r2SCAN meta-GGA run on cubic Ni3VS4 in P-43m, #215 finished: wavelength of the reflectance dip = 450 nm, R at the reflectance dip = 34 %
r2SCAN meta-GGA run on cubic Ba3CaAu in Pm-3m, #221 finished: wavelength of the reflectance dip = 420 nm, R at the reflectance dip = 42 %
r2SCAN meta-GGA run on Hf4C2Sb in Cmcm finished: wavelength of the reflectance dip = 490 nm, R at the reflectance dip = 38 %
r2SCAN meta-GGA run on Y2PdCu3 in Fmmm finished: wavelength of the reflectance dip = 490 nm, R at the reflectance dip = 46 %
r2SCAN meta-GGA run on triclinic Rh2PdAl8 in P-1, #2 finished: wavelength of the reflectance dip = 480 nm, R at the reflectance dip = 47 %
r2SCAN meta-GGA run on cubic PdAu2Bi in F-43m, #216 finished: wavelength of the reflectance dip = 400 nm, R at the reflectance dip = 49 %
r2SCAN meta-GGA run on orthorhombic Ba8Ag2Au3 in Cmmm, #65 finished: wavelength of the reflectance dip = 460 nm, R at the reflectance dip = 17 %
r2SCAN meta-GGA run on MgHf4In5 in P4/mmm finished: wavelength of the reflectance dip = 490 nm, R at the reflectance dip = 51 %
r2SCAN meta-GGA run on tetragonal Ca2IrC in P4/mmm, #123 finished: wavelength of the reflectance dip = 470 nm, R at the reflectance dip = 30 %
r2SCAN meta-GGA run on tetragonal TiCo4Al3 in I4/mmm, #139 finished: wavelength of the reflectance dip = 650 nm, R at the reflectance dip = 43 %
r2SCAN meta-GGA run on monoclinic BaCaGaGeN in P2_1/m, #11 finished: wavelength of the reflectance dip = 720 nm, R at the reflectance dip = 35 %
r2SCAN meta-GGA run on Ca3Pd2Ga3Ge in P-62m finished: wavelength of the reflectance dip = 570 nm, R at the reflectance dip = 52 %